r²SCAN+rVV10 predicts that orthorhombic Er5CoSb2 (Pnma, no. 62) has an energy above hull (E_hull) of 0.0 meV/atom, a DOS(EF) of 0.57 per eV per atom, a γ_bare of 10.72 mJ/(mol K²), a calculated density of 9.46 g/cm^3 and a M_tot (excl. 4f) of 0.31 μB per formula unit.
r²SCAN+rVV10 predicts that cubic CdZn3Te4 (P-43m, no. 215) has a heat capacity at 50 K and constant volume of 88.8 J/(mol K), a heat capacity at 100 K and constant volume of 152.0 J/(mol K), a heat capacity at 200 K and constant volume of 185.6 J/(mol K), a heat capacity at 298 K and constant volume of 192.8 J/(mol K), a heat capacity at 600 K and constant volume of 197.6 J/(mol K) and a heat capacity at 1000 K and constant volume of 199.2 J/(mol K).